In2GeSiO6 in P312, temperature: 300, carriers: holes, doping: 19 by DFT (r2SCAN) => mobility of holes at 300 K by AMSET along the second-best axis 10 cm²/(V s), share of polar phonons in the pure crystal's scattering of holes at 300 K 95 %, rate at which polar phonons scatter holes in the pure crystal at 300 K 55.8 per ps, mobility with 10¹⁹ holes per cm³ at 300 K by AMSET 32 cm²/(V s), conductivity with 10¹⁹ holes per cm³ at 300 K by AMSET 51 S/cm, peak figure of merit with holes at 300 K for an assumed lattice 0.22